Calculated properties

Q: What does DFT (PBEsol) give for Mg2Pt4Al3Ga (Pmm2)?
A: The cell volume V is 165.1 Å³ and the number of atoms in the cell is 10.

Task: estimate the AM05 result for D022 WNi$_3$.
Answer: cell volume V 91.51 Å³, number of atoms in the cell 8 and volume per atom 11.44 Å³

Task: estimate the DFT (PBE) result for ScCu2GaO4 (P-3m1).
Answer: cell volume V 97.79 Å³ and number of atoms in the cell 8

Task: estimate the DFT (PBEsol) result for F2 La2 O1 Se1 (R$\bar{3}$m).
Answer: cell volume V (hexagonal axes) 645.7 Å³ and number of formula units Z 6